{"formula": "Cu3In2(PO4)4", "sg": "P21/c", "xc": "r2SCAN and HSE06", "optical permittivity ε_opt": 3.04, "lattice contribution to the permittivity ε_latt": 4.16, "real part of the refractive index": 1.74, "birefringence": 0.057, "R (below Eg)": 0.074, "αel [Å³ per formula unit]": 28.7}
{"formula": "Zr10FeSb5", "sg": "I422", "xc": "DFT-r2SCAN", "nearest-neighbour bond length d(Fe–Sb) [angstrom]": 2.78, "nearest-neighbour Zr–Zr distance [angstrom]": 2.78, "nearest-neighbour bond length d(Zr–Fe) [angstrom]": 2.88, "nearest-neighbour bond length d(Zr–Sb) [angstrom]": 2.93}
{"formula": "Mg2Pd9Au", "sg": "P4/mmm", "xc": "DFT-r2SCAN", "computed Eg (with SOC) [eV]": 0.00}
{"formula": "La2Ag2Al3", "sg": "C2/m", "xc": "DFT-r2SCAN", "principal EFG component Vzz at the La site [×10²¹ V/m²]": 5.91, "EFG asymmetry parameter η at the La site": 0.66, "La quadrupolar coupling magnitude [MHz]": 29.4, "highest NQR transition frequency for La [MHz]": 6.02, "principal EFG component Vzz at the Ag site [×10²¹ V/m²]": -3.45, "EFG asymmetry parameter η at the Ag site": 0.14}
{"formula": "ordered Mg0.75Hg0.25Te", "sg": "Pm", "case": "on the lattice of Cd3HgTe4", "xc": "DFT-PBEsol", "frequency of the lowest Γ-point optical mode (negative values denote imaginary frequencies) [1/cm]": 25.04}
{"formula": "Pr(HF)(BF4)2F", "sg": "P21/m", "xc": "DFT-r2SCAN", "mean atoms-in-molecules (AIM) charge on Pr [e]": 2.52, "mean atoms-in-molecules (AIM) charge on B [e]": 2.53, "mean atoms-in-molecules (AIM) charge on H [e]": 0.77, "mean atoms-in-molecules (AIM) charge on F [e]": -0.83}
{"formula": "Li3TlTiS4", "sg": "P-43m", "case": "Eu on the Li site", "xc": "r2SCAN+rVV10 with HSE06 band edges", "(2+/+) CTL above the VBM [eV]": 0.46, "(2+/+) CTL below the CBM [eV]": 3.15, "(+/0) CTL above the VBM [eV]": 2.61, "(+/0) CTL below the CBM [eV]": 1.00, "(0/−) CTL above the VBM [eV]": 3.21, "(0/−) CTL below the CBM [eV]": 0.39}
{"formula": "WHfTaC3", "sg": "Imm2", "xc": "DFT-PBEsol", "near-Fermi-level density of states (DOS, window half-width ≈ 0.2 eV) [states/eV per atom]": 0.329, "polycrystalline shear modulus in the Voigt-Reuss-Hill approximation [GPa]": 215.9, "E_Hill [GPa]": 530.8, "direction-averaged Drude plasma frequency [eV]": 6.421, "direction-averaged ρλ [10⁻¹⁶ Ω m²]": 8.906, "ν (Hill average)": 0.230}